Computed values

crystal; space group; method; calculated band-gap energy [eV]
PuTlNa2I6; R3; r2SCAN+rVV10; 1.0
Bi5Ga2In5; C2/m; r2SCAN+rVV10; 0.0